Task: estimate the r2SCAN result for LaNaGe2Se4 (Cm).
Answer: volume of the conventional unit cell (16 atoms) 427.4 Å³

Q: What does vdW-DF2 give for HfTi3 (Imm2)?
A: The unit-cell volume is 155.5 Å³ and the number of formula units Z is 2.